When Al2HfO5 (P2_1/c) is calculated with r²SCAN, the total spin moment per formula unit is 0.00 μB.

We ran PBEsol on Li3P2 (R-3m) and found that its total spin moment per formula unit is 0.00 μB.

We ran r²SCAN+U on BiMoO4 (Cmcm) and found that its total spin moment per formula unit is 1.00 μB.

When Mg5Co2Ni6Zn3 (R-3m) is calculated with r²SCAN, the total spin moment per formula unit is 0.00 μB.

We ran optPBE-vdW on MnAu2Zn (Fm-3m) and found that its total spin moment per formula unit is 3.97 μB.

When MgNb2N4 (Ima2) is calculated with r²SCAN, the total spin moment per formula unit is 0.00 μB.

We ran r²SCAN+rVV10 on Pd2In3 (P-3m1) and found that its total spin moment per formula unit is 0.00 μB.

We ran r²SCAN+rVV10 on HfFe3Ag2As4 (Pm) and found that its total spin moment per formula unit is 1.36 μB.

We ran r²SCAN+rVV10 on RhCu2Zn5 (I4/mmm) and found that its total spin moment per formula unit is 0.00 μB.

We ran HSE06 on TaSbO4 (Pnna) and found that its total spin moment per formula unit is 0.00 μB.

We ran r²SCAN on CoRu7 (P-6m2) and found that its total spin moment per formula unit is 0.00 μB.

When trirutile cobalt(II) antimonate is calculated with r²SCAN+U, the total spin moment per formula unit is 0.00 μB.

We ran r²SCAN+U+rVV10 on Rb2CuMnCl6 (R-3m) and found that its total spin moment per formula unit is 4.0 μB.

We ran r²SCAN on MnFe15P64 (C2) (remark: the magnetic order is undecided) and found that its total spin moment per formula unit is 1.00 μB.

We ran rev-vdW-DF2 on TlBaOBr (Pmmn) and found that its total spin moment per formula unit is 0.00 μB.

We ran r²SCAN on CaMnFeGe2 (P4/nmm) and found that its total spin moment per formula unit is 0.00 μB.

When Sc5MgSi (Pbcm) is calculated with r²SCAN (remark: the magnetic order is undecided), the total spin moment per formula unit is 0.66 μB.

When Cd8Zn8Te12Se3S (C2) is calculated with HSEsol, the total spin moment per formula unit is 0.00 μB.

When double perovskite Rb2LiYBr6 is calculated with r²SCAN, the total spin moment per formula unit is 0.00 μB.

When ScNiRhGa4 (P4/mmm) is calculated with r²SCAN, the total spin moment per formula unit is 0.00 μB.

When samarium(III) nitride (Fm-3m) is calculated with r²SCAN (remark: 4f moments left out), the total spin moment per formula unit is 0.00 μB.

We ran r²SCAN+U on ZrV3O9 (Cc) and found that its total spin moment per formula unit is 1.00 μB.

We ran r²SCAN+rVV10 on SrRh2BP (I4mm) and found that its total spin moment per formula unit is 0.00 μB.

When ZrSn2O6 (P4_2/mnm) is calculated with r²SCAN+rVV10, the total spin moment per formula unit is 0.00 μB.

When barium metatitanate (C222_1) is calculated with r²SCAN, the total spin moment per formula unit is 0.00 μB.

We ran r²SCAN on Zr4Ga2S (Pbam) and found that its total spin moment per formula unit is 0.00 μB.

When Na3Ni4O8 (P2/m) is calculated with r²SCAN+U (remark: the magnetic order is undecided), the total spin moment per formula unit is 1.00 μB.

We ran MS-PBEl on WMn2B4 (Immm) and found that its total spin moment per formula unit is 3.62 μB.

When CrGe2 (I4/mmm) is calculated with r²SCAN, the total spin moment per formula unit is 0.00 μB.

When K2MnV2O7 (P-42_1m) is calculated with r²SCAN+U, the total spin moment per formula unit is 0.00 μB.

When Ba3AsP2 (P-62m) is calculated with HSE06, the total spin moment per formula unit is 0.00 μB.

We ran r²SCAN+rVV10 on Ba2S3 (I4_1md) and found that its total spin moment per formula unit is 0.00 μB.